With r2SCAN meta-GGA, we obtain for tetragonal Y4RhAg3 (space group P4/mmm, no. 123) a CIE 1976 lightness of 70, a CIELAB a* of 6, a b* coordinate in CIELAB colour space of 6 and a chroma (C*ab) of 9.

With r2SCAN meta-GGA, we obtain for tetragonal La2IrPd3Ge4 (space group P4mm, no. 99) a CIE 1976 lightness of 72, a CIELAB a* of 7, a b* coordinate in CIELAB colour space of 9 and a chroma (C*ab) of 11.

With r2SCAN meta-GGA, we obtain for tetragonal Pt2SbS4 (space group I4_1/a, no. 88) a CIE 1976 lightness of 70, a CIELAB a* of 1, a b* coordinate in CIELAB colour space of -6 and a chroma (C*ab) of 6.

With r2SCAN meta-GGA, we obtain for monoclinic CaPd3Bi2 (space group C2/m, no. 12) a CIE 1976 lightness of 75, a CIELAB a* of 2, a b* coordinate in CIELAB colour space of 1 and a chroma (C*ab) of 2.

With r2SCAN+rVV10, we obtain for monoclinic Y6InAs2Se3 (space group C2/m, no. 12) a CIE 1976 lightness of 61, a CIELAB a* of 4, a b* coordinate in CIELAB colour space of -2 and a chroma (C*ab) of 4.

With r2SCAN meta-GGA, we obtain for rhombohedral LaCoNi2 (space group R-3m, no. 166) a CIE 1976 lightness of 80, a CIELAB a* of 1, a b* coordinate in CIELAB colour space of 1 and a chroma (C*ab) of 1.

With r2SCAN meta-GGA, we obtain for tetragonal ordered Ta0.5Nb2.5W (space group I4/mmm, no. 139) a CIE 1976 lightness of 79, a CIELAB a* of 1, a b* coordinate in CIELAB colour space of 1 and a chroma (C*ab) of 1.

With r2SCAN meta-GGA, we obtain for tetragonal Sc5Rh4Cu (space group P4/mmm, no. 123) a CIE 1976 lightness of 73, a CIELAB a* of 8, a b* coordinate in CIELAB colour space of 18 and a chroma (C*ab) of 20.